Calculated properties

[hybrid DFT (HSE06)] HfS2 [R-3m], interstitial hafnium: charge-state transition level (4+/3+) referenced to the VBM = 1.11 eV, charge-state transition level (4+/3+) under the CBM = 0.67 eV
[DFT (r2SCAN)] bixbyite In2O3, tin substituting for indium adjacent to zinc substituting for indium: charge-state transition level (+/0) referenced to the VBM = 0.18 eV